First-principles data

Formula, Symmetry, Functional, Result
Al2SiSe, I-42d, r2SCAN-L, volume of the unit cell (Z = 4) 371.8 Å³; volume per atom 23.24 Å³
cubic BaTiO3, Pm-3m, PBEsol, volume of the conventional unit cell (Z = 1) 62.67 Å³; volume per atom 12.53 Å³
GaInLa₂, Fm-3m, rMS-RPBEl, conventional cell volume 463.7 Å³; number of formula units Z 4; volume per atom 28.98 Å³
ZrHfSiGeO₈, I-4m2, MACE-MPA-0 (machine-learned potential), volume of the unit cell 279.0 Å³; number of atoms in the cell 24
Ni₁₂Co₁₇, I-43m, r2SCAN, volume of the conventional unit cell 628.1 Å³; number of formula units Z 2; volume per atom 10.83 Å³
Ni₆GeS₂, I4mm, r2SCAN, unit-cell volume (18 atoms) 220.7 Å³
PtRu₇, Fmm2, r2SCAN, conventional cell volume (32 atoms) 439.8 Å³
Ga₂LaLi₂, I4/mmm, r2SCAN, conventional cell volume 204.1 Å³; number of formula units Z 2
Hg₃Tl₂Se₄, C2/c, HSE06, volume of the conventional unit cell (36 atoms) 1111 Å³
Sc6CuSe2, P-62m, r2SCAN, unit-cell volume 178.8 Å³; number of atoms in the cell 9
MgAgAuY, F-43m, revTPSS, unit cell volume (Z = 4) 326.1 Å³
PdGeS, Pca2₁, r2SCAN, conventional cell volume (Z = 4) 207.1 Å³